Simulation summary

Task: estimate the SevenNet-l3i5 (machine-learned potential) result for orthorhombic In2AlGa3Zn2 (space group Immm).
Answer: conventional cell volume 321.8 Å³ and number of formula units Z 2

Task: estimate the r²SCAN+rVV10 result for Cs2YbIBrCl2 (space group I4mm).
Answer: conventional cell volume 534.1 Å³ and number of atoms in the cell 14

Task: estimate the r2SCAN result for AgLiCdSiSeS3 (space group P1).
Answer: conventional cell volume 176.9 Å³, number of atoms in the cell 8 and volume per atom 22.11 Å³

Task: estimate the r2SCAN result for ScAuGe (space group F-43m).
Answer: conventional cell volume (Z = 4) 242.3 Å³ and volume per atom 20.19 Å³